Calculated properties

| crystal | method | remark | result | expt. |
|---|---|---|---|---|
| wurtz-stannite Cu₂MgSiS₄ (010)/orthorhombic Ca₂Si (001) interface | r2SCAN+rVV10 with HSE06 band edges | - | valence band offset of Cu₂MgSiS₄ with respect to Ca₂Si -1.63 eV; conduction band offset of Cu₂MgSiS₄ with respect to Ca₂Si 0.804 eV | - |
| tetragonal CuAlS₂ (110)/tetragonal Si₃Ge (112) [diamond structure (110)] interface | r2SCAN+rVV10 with dielectric-dependent hybrid r2SCAN band edges | not checked against measurements | valence band offset of CuAlS₂ with respect to Si₃Ge -1.55 eV; conduction band offset of CuAlS₂ with respect to Si₃Ge 1.08 eV | - |
| hexagonal GaS (0001)/cubic Si (110) interface, fit 2 | r2SCAN+rVV10 with HSE06 band edges | - | valence band offset of GaS with respect to Si -0.750 eV; conduction band offset of GaS with respect to Si 0.412 eV | - |
| orthorhombic MgSiN₂ (010)/tetragonal Ca₃BN₃ (110) interface | r2SCAN+rVV10 with HSE06 band edges | - | valence band offset of MgSiN₂ with respect to Ca₃BN₃ -1.45 eV; conduction band offset of MgSiN₂ with respect to Ca₃BN₃ 2.85 eV | - |
| cubic PtP₂ (100)/cubic SiGe (110) interface | r2SCAN+rVV10 with HSE06 band edges | - | valence band offset of PtP₂ with respect to SiGe -0.58 eV; conduction band offset of PtP₂ with respect to SiGe 0.17 eV | - |
| cubic Ar (100)/orthorhombic AgCuS (010) interface | r2SCAN+rVV10 with HSE06 band edges | - | valence band offset of Ar with respect to AgCuS -5.34 eV; conduction band offset of Ar with respect to AgCuS 3.94 eV | - |
| hexagonal Si₃N₄ (10-10)/rock-salt MgO (100) interface | r2SCAN+rVV10 with HSE06 band edges | - | valence band offset of Si₃N₄ with respect to MgO 1.80 eV; conduction band offset of Si₃N₄ with respect to MgO 0.90 eV | - |
| hexagonal MoSe₂ (0001)/trigonal BaMg₂As₂ (0001) interface | r2SCAN+rVV10 with HSE06 band edges | - | valence band offset of MoSe₂ with respect to BaMg₂As₂ -0.868 eV; conduction band offset of MoSe₂ with respect to BaMg₂As₂ -1.04 eV | - |
| R-3m SrCN2(01-12) on P-3m1 MgBr2(0001) | r2SCAN+rVV10 with HSE06 band edges | - | valence band offset of SrCN₂ with respect to MgBr₂ 2.72 eV; conduction band offset of SrCN₂ with respect to MgBr₂ 1.67 eV | - |
| Cmcm AgCuS(010) on Pbam PbZrO3(100) | r2SCAN+rVV10 with HSE06 band edges | - | valence band offset of AgCuS with respect to PbZrO₃ 0.48 eV; conduction band offset of AgCuS with respect to PbZrO₃ -1.92 eV | - |
| tetragonal CdZnTe₂ (100) [zincblende (110)]/tetragonal InGaSb₂ (112) [zincblende (110)] interface, fit 3 | HSE06 hybrid DFT | not checked against measurements | valence band offset of CdZnTe₂ with respect to InGaSb₂ -0.78 eV; conduction band offset of CdZnTe₂ with respect to InGaSb₂ 0.64 eV | - |
| Pnma MoO3(100) on P63mc InN(11-20), fit 2 | r2SCAN+rVV10 with HSE06 band edges | - | valence band offset of MoO₃ with respect to InN -2.37 eV; conduction band offset of MoO₃ with respect to InN 0.145 eV | - |
| cubic SrTiO₃ (100)/hexagonal PbI₂ (0001) [4H polytype] interface | r2SCAN+rVV10 with HSE06 band edges | - | valence band offset of SrTiO₃ with respect to PbI₂ 1.67 eV; conduction band offset of SrTiO₃ with respect to PbI₂ 2.81 eV | - |
| wurtzite-stannite Cu₂MgSiSe₄ (010)/cubic Si (111) interface | r2SCAN+rVV10 with HSE06 band edges | - | valence band offset of Cu₂MgSiSe₄ with respect to Si -0.922 eV; conduction band offset of Cu₂MgSiSe₄ with respect to Si 0.0786 eV | - |
| monoclinic Y₂SiO₅ (20-1)/trigonal BeF₂ (10-11) interface | r2SCAN+rVV10 with HSE06 band edges | - | valence band offset of Y₂SiO₅ with respect to BeF₂ 3.42 eV; conduction band offset of Y₂SiO₅ with respect to BeF₂ -1.08 eV | - |
| P21/m PbTi3O7(101) on P21/c La2SiO5(100) | r2SCAN+rVV10 with HSE06 band edges | - | valence band offset of PbTi₃O₇ with respect to La₂SiO₅ 0.36 eV; conduction band offset of PbTi₃O₇ with respect to La₂SiO₅ -2.59 eV | - |
| Pnma SrHfO3(010) on Pm-3m BaSnO3(100) | r2SCAN+rVV10 with HSE06 band edges | - | valence band offset of SrHfO₃ with respect to BaSnO₃ 0.0612 eV; conduction band offset of SrHfO₃ with respect to BaSnO₃ 3.22 eV | - |
| rhombohedral RhF₃ (01-12)/monoclinic MgV₂O₆ (001) interface | r2SCAN+rVV10 with HSE06 band edges | - | valence band offset of RhF₃ with respect to MgV₂O₆ 0.256 eV; conduction band offset of RhF₃ with respect to MgV₂O₆ -0.523 eV | - |
| zinc-blende BeTe (110)/cubic GaAs (110) interface | r2SCAN+rVV10 with HSE06 band edges | - | valence band offset of BeTe with respect to GaAs -0.35 eV | - |
| tetragonal CaMoO₄ (001)/orthorhombic Gd₃NbO₇ (010) interface | r2SCAN+rVV10 with HSE06 band edges | 4f levels left out | valence band offset of CaMoO₄ with respect to Gd₃NbO₇ -1.99 eV; conduction band offset of CaMoO₄ with respect to Gd₃NbO₇ -1.43 eV | - |
| I4/mmm SnF4(001) on F-43m InP(110), fit 2 | r2SCAN+rVV10 with HSE06 band edges | - | valence band offset of SnF₄ with respect to InP -5.28 eV; conduction band offset of SnF₄ with respect to InP -1.12 eV | - |
| hexagonal ZnO (11-20)/cubic ZnS (100) interface | r2SCAN+rVV10 with HSE06 band edges | - | valence band offset of ZnO with respect to ZnS -0.464 eV; conduction band offset of ZnO with respect to ZnS -1.35 eV | the interface of ZnS with ZnO: valence band offset = 1.7 eV (ZnS's edge is the higher, film, 298 K, UPS), conduction band offset = 2.15 eV (ZnS's edge is the higher, film, derived from measured valence band offset and bandgap difference, UPS plus bandgaps) |
| tetragonal Ca₄Sb₂O (001)/tetragonal SnO₂ (100) interface, fit 3 | r2SCAN+rVV10 with HSE06 band edges | - | valence band offset of Ca₄Sb₂O with respect to SnO₂ 4.07 eV; conduction band offset of Ca₄Sb₂O with respect to SnO₂ 2.58 eV | - |
| orthorhombic Si₂CN₄ (100)/ferroelectric orthorhombic HfO₂ (110) interface | r2SCAN+rVV10 with HSE06 band edges | - | valence band offset of Si₂CN₄ with respect to HfO₂ 0.94 eV; conduction band offset of Si₂CN₄ with respect to HfO₂ 0.67 eV | - |
| P-3m1 Ge2Sb2Te5(0001) on P41212 MgAs4(100) | r2SCAN+rVV10 with HSE06 band edges | - | valence band offset of Ge₂Sb₂Te₅ with respect to MgAs₄ 0.258 eV; conduction band offset of Ge₂Sb₂Te₅ with respect to MgAs₄ -0.812 eV | - |
| orthorhombic antiperovskite Ca₃AsN (110)/zircon-type HfSiO₄ (100) interface | r2SCAN+rVV10 with HSE06 band edges | - | valence band offset of Ca₃AsN with respect to HfSiO₄ 5.55 eV; conduction band offset of Ca₃AsN with respect to HfSiO₄ -0.11 eV | - |
| C2/c LuNbO4(010) on Fm-3m Xe(111) | r2SCAN+rVV10 with HSE06 band edges | - | valence band offset of LuNbO₄ with respect to Xe -0.56 eV; conduction band offset of LuNbO₄ with respect to Xe -2.32 eV | - |
| Cmc21 Ag5SbS4(110) on C2/m ZnV2O6(10-1) | r2SCAN+rVV10 with HSE06 band edges | - | valence band offset of Ag₅SbS₄ with respect to ZnV₂O₆ 1.96 eV; conduction band offset of Ag₅SbS₄ with respect to ZnV₂O₆ -0.15 eV | - |
| trigonal CaMg₂Bi₂ (0001)/tetragonal Ag₂BaGeS₄ (110) interface | r2SCAN+rVV10 with HSE06 band edges | - | valence band offset of CaMg₂Bi₂ with respect to Ag₂BaGeS₄ 1.48 eV; conduction band offset of CaMg₂Bi₂ with respect to Ag₂BaGeS₄ 0.424 eV | - |
| orthorhombic LaCrO₃ (100)/orthorhombic SrSnO₃ (001) interface | r2SCAN+rVV10 with HSE06 band edges | - | valence band offset of LaCrO₃ with respect to SrSnO₃ 1.14 eV; conduction band offset of LaCrO₃ with respect to SrSnO₃ 1.98 eV | - |
| PbFCl-type NdOCl (001)/orthorhombic BaTiO₃ (100) interface | r2SCAN+rVV10 with HSE06 band edges | 4f levels left out | valence band offset of NdOCl with respect to BaTiO₃ -1.26 eV; conduction band offset of NdOCl with respect to BaTiO₃ 1.16 eV | - |
| orthorhombic TaVO₅ (101)/tetragonal GeO₂ (100) interface | r2SCAN+rVV10 with HSE06 band edges | - | valence band offset of TaVO₅ with respect to GeO₂ -1.03 eV; conduction band offset of TaVO₅ with respect to GeO₂ -1.28 eV | - |